{"formula": "AgInGa4TeS3Se4", "sg": "Cm", "xc": "r2SCAN+D4", "cell volume [Å³]": 697.7, "number of formula units Z": 2, "volume per atom [Å³]": 24.92}
{"formula": "wurtzite LiF", "sg": "P63mc", "xc": "DFT (PBEsol)", "cell volume (Z = 2) [Å³]": 39.80}
{"formula": "NbMoS3Se", "sg": "P3m1", "xc": "GFN1-xTB (tight binding)", "remark": "doubtful: it relaxed to a cell whose proportions differ from the given one's by over 8%", "unit cell volume [Å³]": 103.8, "number of atoms in the cell": 6}
{"formula": "InGa2PSb2", "sg": "I-4m2", "xc": "DFT (PBE)", "conventional cell volume (Z = 2) [Å³]": 344.8, "volume per atom [Å³]": 28.73}
{"formula": "Zr2GeSiO8", "sg": "I-4", "xc": "rigid-ion Morse (force field)", "unit-cell volume (24 atoms) [Å³]": 246.0}
{"formula": "Ho2Pt2Cd3", "sg": "Cmmm", "xc": "r2SCAN meta-GGA", "unit-cell volume (14 atoms) [Å³]": 309.8, "volume per atom [Å³]": 22.13}
{"formula": "AgTe3", "sg": "P21/c", "xc": "r2SCAN meta-GGA", "unit cell volume (Z = 4) [Å³]": 512.0, "volume per atom [Å³]": 32.00}
{"formula": "RbLi2CuSe2", "sg": "I4mm", "xc": "SCAN+rVV10", "cell volume [Å³]": 289.7, "number of atoms in the cell": 12}
{"formula": "InSiTe2S", "sg": "C2", "xc": "HSE06+D3(BJ)", "volume of the unit cell (Z = 4) [Å³]": 528.8, "volume per atom [Å³]": 26.44}
{"formula": "CSe2", "sg": "Pbcn", "xc": "SevenNet-0+D3(BJ) (machine-learned potential)", "remark": "doubtful: it relaxed to a cell whose proportions differ from the given one's by over 8%", "unit cell volume [Å³]": 383.1, "number of atoms in the cell": 12}
{"formula": "La4Pd3", "sg": "I-43d", "xc": "r2SCAN meta-GGA", "cell volume V (Z = 4) [Å³]": 777.6}
{"formula": "CdHgSeTe", "sg": "R3m", "xc": "PET-OMat-S+D3(BJ) (machine-learned potential)", "volume of the conventional unit cell (hexagonal axes, 12 atoms) [Å³]": 384.9, "volume per atom [Å³]": 32.07}